Simulation summary

compound & symmetry & case & theory & result \\
\hline
Hg2SnSe4 & I-4 & holes & HSE06+SOC & S (600 K, doping 1e+18 cm⁻³) 582 μV K⁻¹; S (600 K, doping 1e+19 cm⁻³) 388 μV K⁻¹; S (600 K, doping 1e+20 cm⁻³) 218 μV K⁻¹; S (600 K, doping 1e+21 cm⁻³) 94 μV K⁻¹ \\
film of hexagonal Ti (0001) on orthorhombic GeAsSe (001) & - & - & r2SCAN+rVV10 & shortest interfacial contact distance 2.43 Å; interface dipole Δ -0.288 eV \\
Cu$_{2}$InAlTe$_{4}$ & #121 & - & r2SCAN+SOC & hole effective mass m$_{h}$* harmonically averaged over directions 0.181 m0 \\
CrNb$_{3}$(PO$_{4}$)$_{6}$ & #146 & - & r2SCAN+U & ΔE$_{hull}$ 0.0 meV/atom; ρ 3.14 g/cm³ \\
RbBrF$_{6}$ & #166 & - & r²SCAN & ratio of bulk modulus to shear modulus 2.31; P-wave velocity V$_{P}$ 2.86 km/s; S-wave velocity V$_{S}$ 1.50 km/s; average sound velocity 1.68 km/s; T$_{D}$ 196 K; minimum lattice thermal conductivity 0.50 W/m·K \\
Mg2TiGa & P4/mmm & - & r²SCAN & imaginary part of the interband dielectric function at 0.5 eV 18; imaginary part of the interband dielectric function at 0.75 eV 23; imaginary part of the interband dielectric function at 1 eV 25; imaginary part of the interband dielectric function at 1.25 eV 32; imaginary part of the interband dielectric function at 1.5 eV 30; imaginary part of the interband dielectric function at 2 eV 26 \\
Tl$_{2}$SrPu$_{3}$O$_{12}$ & #12 & - & r²SCAN & hole mass along the b-axis 3.8 m0; hole effective mass along the c axis 9.1 m0 \\
Ga$_{4}$Al$_{2}$PAs$_{5}$ & #146 & - & r²SCAN & length of lattice vector a 6.879 Å; lattice parameter c 19.64 Å \\